Crystal; Symmetry; System; Theory; Remark; Result
La₂Rh₂O₇; Fd3̄m; -; DFT (r2SCAN); -; B_0 189 GPa
CaAl2Si2-type BaMg₂As₂; P3̄m1; Mg interstitial, in the growth that favours it most; r²SCAN+rVV10 with HSE06 band edges; further charges may be stable; "formation energy E_f of the defect with charge +2 for a Fermi level at the top of the valence band -1.30 eV; formation energy E_f of the defect with charge +1 for a Fermi level at the top of the valence band 0.27 eV; formation energy E_f of the defect with charge 0 for a Fermi level at the top of the valence band 1.91 eV"
α-Al₂O₃; R3̄c; Hf-for-Al substitution complexed with an interstitial H atom; hybrid DFT (HSE06); -; "transition level (2+/0) above E_v 4.28 eV; transition level (2+/0) below E_c 3.83 eV; acceptor level (0/−) above E_v 7.54 eV; acceptor level (0/−) below E_c 0.56 eV; double acceptor level (−/2−) above E_v 7.94 eV; double acceptor level (−/2−) below E_c 0.16 eV"
Ta2Pd3Se8; Pbam; temperature: 600, carriers: electrons, doping: 19; AMSET, without screening, in r²SCAN with spin-orbit coupling; -; "AMSET-calculated electron mobility μ_e at 600 K 70 cm2/V·s; AMSET thermopower at n = 10¹⁹ cm⁻³ and T = 600 K -421 uV/K; maximum n-type power factor at 600 K (AMSET) 34.3 μW/(cm K²)"
Cu₃AgCl₄; I4̄2m; -1.6% biaxial strain in the (001) plane; GW (G₀W₀@HSE06); -; computed direct gap E_g,dir 2.425 eV
Sn₃TaC; Pm3̄m; -; SevenNet-l3i5 (machine-learned potential); -; lowest ω_opt(Γ) (< 0 if imaginary) -96.59 cm^-1
chalcopyrite CuAlTe₂; -; -; DFT (r2SCAN); -; r2SCAN-BTE phonon thermal conductivity at room temperature, maximised over all directions 9.92 W/m·K
HgAlSi5As3; P1; -; r²SCAN+rVV10; -; B_0 81 GPa
(101̄2) ZnFeIrO₆ surface; P3̄1c; O termination above 2 O, O and FeIr; DFT (r2SCAN); -; direction-averaged surface stress (tensile positive) 1.5 N/m
In₀.₃₁₂₅Ga₀.₆₈₇₅As₀.₂₅Sb₀.₇₅/In₀.₁₈₇₅Al₀.₈₁₂₅As₀.₂₅Sb₀.₇₅ heterojunction, coherently strained to (001)-oriented GaSb; -; -; HSE06 + spin-orbit coupling; -; "ΔE_c (In₀.₁₈₇₅Al₀.₈₁₂₅As₀.₂₅Sb₀.₇₅ relative to In₀.₃₁₂₅Ga₀.₆₈₇₅As₀.₂₅Sb₀.₇₅) 0.760 eV; ΔE_v (In₀.₃₁₂₅Ga₀.₆₈₇₅As₀.₂₅Sb₀.₇₅ relative to In₀.₁₈₇₅Al₀.₈₁₂₅As₀.₂₅Sb₀.₇₅) 0.387 eV; computed bandgap of In₀.₃₁₂₅Ga₀.₆₈₇₅As₀.₂₅Sb₀.₇₅ 0.313 eV; computed bandgap of In₀.₁₈₇₅Al₀.₈₁₂₅As₀.₂₅Sb₀.₇₅ 1.46 eV"
HfMnGaC; P6̄m2; no spin; DFT (PBEsol); -; "cell parameter a 3.082 Å; unit-cell edge length c 12.73 Å; ρ 10.00 g/cm³; mean nearest-neighbor separation 2.225 Å"
Mg₃V₂O₈; Cmce; +0.5% biaxial strain in the (100) plane; MACE-MPA-0 (machine-learned potential); -; "energy difference ΔE with respect to the unstrained lattice 0.416 meV/atom; average in-plane normal stress (+ tensile, − compressive) 1.155 GPa"
Ir(001) deposited on baddeleyite-structured ZrO₂(111); -; -; r²SCAN+rVV10; -; separation between the metal and substrate slabs 1.76 Å
SiNCl; Pca2₁; -; r²SCAN+rVV10 shifted to the HSE06 gap; -; "static index of refraction (electronic only) 1.77; electronic part of the relative permittivity (ε_el) 3.12; refractive index n (λ = 589 nm) 1.79; birefringence in the long-wavelength limit 0.087; birefringence at a wavelength of 589 nm 0.092; Abbe number 54"
Y₈NiAg₂; C2/m; -; DFT (r2SCAN); -; "average Bader volume of Y 22.2 Å^3; average Bader volume of Ni 39.3 Å^3; average Bader volume of Ag 40.5 Å^3"
HfZr2Fe2Pd2As4; Pm; -; DFT (r2SCAN); -; "G-modulus 60.4 GPa; Young's modulus of elasticity 156 GPa; negative ratio of transverse to axial strain 0.29; ρ 8.50 g/cm³; inverse volume compressibility 123 GPa; universal anisotropy index A^U 0.22"